Simulation summary

Q: What does r2SCAN give for the (11-23) surface of Ca2Ni16Ga (R3m)?
A: The surface energy is 1.85 J/m2.

Q: What does r2SCAN give for the (10-13) Nb2Mn3Al surface (P6_3/mmc, No. 194)?
A: The surface energy is 2.32 J/m2.

Task: estimate the r2SCAN result for the (11-2) In4TiO8 surface (C2/m, No. 12).
Answer: surface energy 1.06 J/m2

Task: estimate the r2SCAN+rVV10 result for the (11-20) TlHg3Cd3GeAs3Se12 surface (R3, No. 146) (remark: may be polar).
Answer: surface energy 0.49 J/m2

Q: What does r2SCAN give for the (0001) CsY2Sc2GeS4 surface (R-3m, No. 166)?
A: The surface energy is 0.35 J/m2.

Task: estimate the r2SCAN result for the (100) Ge surface (P2_1, No. 4).
Answer: surface energy 0.87 J/m2
As measured, Ge (Fd-3m) has a surface energy of 1.06 J/m² ({111} implied).

Q: What does r2SCAN give for the (103) MnNi7As2 surface (I4/mmm, No. 139)?
A: The surface energy is 1.44 J/m2.

Q: What does r2SCAN give for the (3-1-21) La6MoO12 surface (R-3, No. 148)?
A: The surface energy is 0.65 J/m2.

Task: estimate the r2SCAN result for the (011) surface of BaSbF5 (Pbcm) (ending in F over F, F, F and SbF).
Answer: surface energy 0.40 J/m2

Q: What does r2SCAN+rVV10 give for the (0001) KSc2O2N surface (P-3m1, No. 164) (remark: may be polar)?
A: The surface energy is 2.42 J/m2.

Q: What does vdW-DF-cx give for the (001) MgY2F8 surface (C2/m, No. 12) (film 12.9 angstroms in thickness) (remark: doubtful: it includes the strain energy of another functional's geometry)?
A: The surface energy is 0.86 J/m2.

Task: estimate the r2SCAN result for the (110) TaMoRe2 surface (Fm-3m, No. 225).
Answer: surface energy 2.99 J/m2

Task: estimate the r2SCAN result for the (10-10) Co2Ga2Ge surface (P-3m1, No. 164) (outermost layer a half-occupied layer of Ge, subsurface CoGa).
Answer: surface energy 1.54 J/m2

Task: estimate the r2SCAN+rVV10 result for the (10-11) Ba10V6O25 surface (P-6, No. 174).
Answer: surface energy 0.72 J/m2

Task: estimate the r2SCAN result for the (100) K2PtAs2 surface (Cmcm, No. 63) (remark: perhaps lowered by a distortion).
Answer: surface energy 0.33 J/m2

Task: estimate the r2SCAN result for the (101) LiGd4Pd2Sb surface (I4/mcm, No. 140).
Answer: surface energy 1.05 J/m2